First-principles data

AgCdInS₃ (Cm, No. 8), (001) facet by r2SCAN+rVV10 → surface energy σ 0.58 J/m²
BaH₄Zn (Pnma, No. 62), (001) facet by r²SCAN → surface energy σ 0.35 J/m²
aluminum phosphate (AlPO₄) (P2₁, No. 4), (100) facet by r2SCAN+rVV10 → surface energy σ 1.42 J/m²
NaAuF4 (I4/mcm), (100) surface by r²SCAN → surface energy σ 0.24 J/m²
Al₂Ga₂Yb (I4/mmm, No. 139), (001) facet, outermost layer half a plane of Al, subsurface Ga by r²SCAN → surface energy σ 1.33 J/m²
GaIn₂N₃ (Cm, No. 8), (010) facet by r²SCAN → surface energy σ 1.66 J/m²
α-tin tungstate, (010) facet, outermost layer half a plane of Sn, subsurface O by r²SCAN → surface energy σ 0.34 J/m²
CoN₄Sc₆ (I4/mmm, No. 139), (001) facet by r²SCAN → surface energy σ 1.27 J/m²
Cu₂S₃Sr₂ (C2/m, No. 12), (310) facet, outermost layer Cu, subsurface Sr by r²SCAN → surface energy σ 0.35 J/m²
AgBiO₆Ti₂ (Pmc2₁, No. 26), (210) facet by r2SCAN+rVV10 → surface energy σ 1.12 J/m²
AlCuNiTi (F4̄3m, No. 216), (110) facet, 10.4 Å film by PBEsol → surface energy σ 2.09 J/m²
NiPt (P3m1, No. 156), (112̄0) facet, 4.0 Å film by MEAM (force field) → surface energy σ 1.93 J/m²